Calculated properties

According to PBEsol+DMFT, Pt1 Se4 V1 (C2/m, monoclinic) has a γ of 32.976 mJ/(mol K²). According to PBEsol+DMFT, F1 Na2 S2 V1 (C2/m, monoclinic) (at p = 4 GPa) has a γ of 7.698 mJ/(mol K²). At the PBEsol+DMFT level, Co1 Cu1 Ga2 Ir2 Ti2 (P-4m2, tetragonal) shows a γ of 30.048 mJ/(mol K²). Experiment gives NbSe2 (P63/mmc) a Sommerfeld coefficient of 20.49 mJ/(mol K²). According to PBEsol+DMFT, 3R-NbSe2 has a γ of 7.857 mJ/(mol K²). At the PBEsol+DMFT level, full-Heusler ZrCo2Ga (under biaxial strain of +1% in the (001) plane) shows a γ of 22.104 mJ/(mol K²). At the PBEsol+DMFT level, Mo1 Si4 W1 (P4/nmm, tetragonal) shows a γ of 0.942 mJ/(mol K²). At the PBEsol+DMFT level, Cr3 Mo1 Nb2 (R-3m, rhombohedral) (under biaxial strain of -0.5% in the (0001) plane) shows a γ of 22.026 mJ/(mol K²). At the PBEsol+DMFT level, Al1 Co2 Ru2 Ti3 (C2/m, monoclinic) shows a γ of 23.776 mJ/(mol K²). At the PBEsol+DMFT level, B1 Pb1 Ti3 (Pm-3m, cubic) (fixed Ti3GaB cell) shows a γ of 10.460 mJ/(mol K²). According to PBEsol+DMFT, BaLaCuO4 (Fmm2) has a γ of 6.489 mJ/(mol K²). According to PBEsol+DMFT, C1 N4 Ru2 W3 (P3m1, trigonal) has a γ of 24.79 mJ/(mol K²). At the PBEsol+DMFT level, Ru2 W1 Zn1 (Fm-3m, cubic) (at p = 7.5 GPa) shows a γ of 1.388 mJ/(mol K²). According to PBEsol+DMFT, Hf1 S4 V1 (C2/m, monoclinic) has a γ of 23.904 mJ/(mol K²). At the PBEsol+DMFT level, HfTiSi2 (C2) shows a γ of 3.392 mJ/(mol K²). At the PBEsol+DMFT level, Ta6FeP2 (P-62m) shows a γ of 18.054 mJ/(mol K²). At the PBEsol+DMFT level, Mn6 Mo1 Ti5 (Immm, orthorhombic) shows a γ of 28.94 mJ/(mol K²). According to PBEsol+DMFT, Cr1 Mo2 O6 V1 (R3, rhombohedral) has a γ of 15.61 mJ/(mol K²). At the PBEsol+DMFT level, Ca1 Mn2 P2 (I4/mmm, tetragonal) (under biaxial strain of -0.5% in the (001) plane) shows a γ of 45.435 mJ/(mol K²). According to PBEsol+DMFT, Al6 Cu2 Mo3 Nb1 (P3m1, trigonal) has a γ of 15.64 mJ/(mol K²). According to PBEsol+DMFT, Li1 Ru1 Si1 Ta1(110) surface (F-43m, cubic) (6.4 Å thick film) has a γ of 6.024 mJ/(mol K²). According to PBEsol+DMFT, S8 V3 Zr1 (R-3m, rhombohedral) has a γ of 36.66 mJ/(mol K²). According to PBEsol+DMFT, Al1 Ni1 Pt1 Ru1 (F-43m, cubic) has a γ of 16.332 mJ/(mol K²). At the PBEsol+DMFT level, Ag1 Au1 Ni6 (P4/mmm, tetragonal) shows a γ of 147.92 mJ/(mol K²). At the PBEsol+DMFT level, Ti3CuAl2 (P4/mmm) shows a γ of 13.536 mJ/(mol K²). According to PBEsol+DMFT, Ag5 Rh1 (P4/mmm, tetragonal) has a γ of 15.960 mJ/(mol K²). At the PBEsol+DMFT level, Sc2TiNi3 (P63/mmc) shows a γ of 12.072 mJ/(mol K²). At the PBEsol+DMFT level, C1 Co1 Mg1 Ru2 (P4/mmm, tetragonal) shows a γ of 18.375 mJ/(mol K²). At the PBEsol+DMFT level, B4 Mn1 (Immm, orthorhombic) (sheared by +1.5% between the [001] and [100] axes) shows a γ of 10.655 mJ/(mol K²). According to PBEsol+DMFT, ZrCo2P2 (I4/mmm) has a γ of 18.300 mJ/(mol K²). According to PBEsol+DMFT, As1 Co2 Ni9 (P4/mmm, tetragonal) (under biaxial strain of -0.8% in the (001) plane) has a γ of 239.4 mJ/(mol K²). According to PBEsol+DMFT, TiCo2Ge (Fm-3m) (on the lattice of TiCo2Si) has a γ of 22.156 mJ/(mol K²). According to PBEsol+DMFT, B1 V1 (Pnma, orthorhombic) has a γ of 1.552 mJ/(mol K²).